Calculated properties

Calculations on ZnAl2SiO6 (C2/c) with DFT-r2SCAN yield a square root of the per-axis mean-square displacement (MSD) of Zn at 0 K of 0.046 Å, a square root of the per-axis mean-square displacement (MSD) of Al at 0 K of 0.044 Å, a square root of the per-axis mean-square displacement (MSD) of Si at 0 K of 0.041 Å and a square root of the per-axis mean-square displacement (MSD) of O at 0 K of 0.060 Å.
Calculations on Ba2AgTeO6 (I4/m) with DFT-r2SCAN yield a square root of the per-axis mean-square displacement (MSD) of Ag at 0 K of 0.036 Å, a square root of the per-axis mean-square displacement (MSD) of Ba at 0 K of 0.038 Å, a square root of the per-axis mean-square displacement (MSD) of Te at 0 K of 0.029 Å and a square root of the per-axis mean-square displacement (MSD) of O at 0 K of 0.063 Å.
With r²SCAN+U, we obtain for SrNi2TeO6 (R3) a square root of the per-axis mean-square displacement (MSD) of Sr at 0 K of 0.040 Å, a square root of the per-axis mean-square displacement (MSD) of Ni at 0 K of 0.040 Å, a square root of the per-axis mean-square displacement (MSD) of Te at 0 K of 0.028 Å and a square root of the per-axis mean-square displacement (MSD) of O at 0 K of 0.055 Å.
With DFT-r2SCAN, we obtain for HfMoSi (Pnma) a square root of the per-axis mean-square displacement (MSD) of Hf at 0 K of 0.028 Å, a square root of the per-axis mean-square displacement (MSD) of Mo at 0 K of 0.031 Å and a square root of the per-axis mean-square displacement (MSD) of Si at 0 K of 0.043 Å.